Ga2ZnPt4Mg in No. 166 by DFT-r2SCAN -> conventional cell volume (hexagonal axes, 24 atoms) 354.0 Å³
In3AlN2As2 in No. 156 by MACE-MPA-0 (machine-learned potential) -> cell volume (8 atoms) 159.8 Å³, volume per atom 19.97 Å³
zinc-blende CdTe in F-43m by bond-order (force field) -> unit-cell volume 272.7 Å³, number of formula units Z 4, volume per atom 34.09 Å³
SnSi7 in No. 160 by GFN1-xTB (tight binding) -> cell volume (hexagonal axes) 552.7 Å³, number of formula units Z 3